Computed values

We ran r2SCAN + spin-orbit coupling on cubic Laves phase LuCo2 (Fd-3m) and found that its spin part of the magnetisation is 0.59 T. We ran r2SCAN+D3(BJ) on Al3GaSc4N8 (R3m) and found that its average electron effective mass is 0.41 m0.